anti-CdI2-type dititanium oxide; SevenNet-0 (machine-learned potential); volume of the unit cell 37.00 Å³; number of formula units Z 1; volume per atom 12.33 Å³
Gd2OBr2 (P-3m1, #164); r2SCAN+rVV10; unit cell volume 113.5 Å³; number of atoms in the cell 5
Zr3SiO8 (P2/m, #10); PBEsol; volume of the unit cell 138.3 Å³; number of formula units Z 1
barium oxide (P4/nmm, #129); HSE06; unit cell volume (Z = 2) 84.00 Å³
Ir4LaSe8 (R-3m, #166); r2SCAN; unit cell volume (hexagonal axes, Z = 3) 924.7 Å³
CsB2C4 (Amm2, #38); r2SCAN; volume of the unit cell (14 atoms) 216.9 Å³
MgAu2 (Fd-3m); EAM (force field); unit cell volume 449.5 Å³; number of formula units Z 8
galenobismutite (Bi2PbS4); PBE+D3; cell volume 687.7 Å³; number of formula units Z 4
thenardite-type silver sulfate; MACE-MPA-0 (a learned potential that was trained on PBE), at its own relaxed structure and not DFT's; unit cell volume 819.3 Å³; number of formula units Z 8; volume per atom 14.63 Å³
TiZr2HfO8 (Amm2, #38); vdW-DF; unit cell volume 278.8 Å³; number of atoms in the cell 24; volume per atom 11.62 Å³
PdSn4 (Ccce); LDA; unit cell volume 467.2 Å³; number of formula units Z 4
NbAgRb2Se4 (Fddd, #70); r2SCAN+rVV10; volume of the conventional unit cell 2021 Å³; number of atoms in the cell 64
K2LiVO4 (C2/m); r2SCAN; unit-cell volume (32 atoms) 480.6 Å³; volume per atom 15.02 Å³
Zr2HfO6 (C2/c, #15); r2SCAN; unit cell volume 404.3 Å³; number of atoms in the cell 36
VTaC2 (R-3m, #166); PET-MAD-S 1.6 (machine-learned potential); cell volume V (hexagonal axes, Z = 3) 120.5 Å³; volume per atom 10.04 Å³
CoLa (Cmcm, #63); HSE06; unit cell volume 202.6 Å³; number of atoms in the cell 8
TaHf3C4 (Pm-3m, #221); r2SCAN; volume of the unit cell (8 atoms) 96.64 Å³; volume per atom 12.08 Å³
IrSrBaH5 (P4/nmm, #129); r2SCAN; conventional cell volume (16 atoms) 243.0 Å³
zirconium nitride (P63/mmc, #194); PBEsol; unit cell volume 47.20 Å³; number of atoms in the cell 4
Al3Rh2 (P-3m1, #164); PBEsol; unit cell volume (Z = 1) 75.94 Å³
alpha-Bi2SeO5; PET-OMat-S+D3(BJ) (machine-learned potential); volume of the conventional unit cell (64 atoms) 1028 Å³
PtZrSi (F-43m, #216); PBEsol (remark: doubtful); volume of the conventional unit cell 223.3 Å³; number of atoms in the cell 12; volume per atom 18.61 Å³
cesium bismuth telluride (C2/m, #12); vdW-DF3-opt2; unit cell volume 3253 Å³; number of formula units Z 8
Cs2CuF4 (I4/mmm); vdW-DF; volume of the unit cell (Z = 2) 285.3 Å³; volume per atom 20.38 Å³
K2CrSnF6 (C2/m); r2SCAN+U; unit cell volume 334.0 Å³; number of atoms in the cell 20
Sn6SSe3Te2 (Pm, #6); PBEsol; unit cell volume 328.7 Å³; number of formula units Z 1; volume per atom 27.39 Å³
silver aluminum sulfide (R-3m, #166); r2SCAN; unit cell volume (hexagonal axes) 235.8 Å³; number of atoms in the cell 12
La2Cu2SnSi (P-6m2); r2SCAN; conventional cell volume 140.6 Å³; number of formula units Z 1
PbGeSi2O8 (Immm, #71); PBEsol; unit cell volume 233.2 Å³; number of formula units Z 2; volume per atom 9.716 Å³
Cu3Al (R-3m, #166); EAM (force field); conventional cell volume (hexagonal axes) 159.1 Å³; number of atoms in the cell 12
W2MoGe2Si4 (C2/m); r2SCAN; unit cell volume (Z = 2) 251.2 Å³; volume per atom 13.96 Å³
Al2TiSi2 (P-3m1, #164); PET-MAD-S 1.6 (machine-learned potential); conventional cell volume (5 atoms) 84.30 Å³